Calculations on triclinic Fe₃Si₄O₁₂ [P1̄] with r²SCAN+U yield a shear modulus G of 31 GPa and a Young's modulus E of 81 GPa.
Calculations on tetragonal PbCoF₄ [I4₁/a] with r²SCAN+U yield a closest Co–F contact distance of 1.95 Å and a closest Pb–F contact distance of 2.52 Å.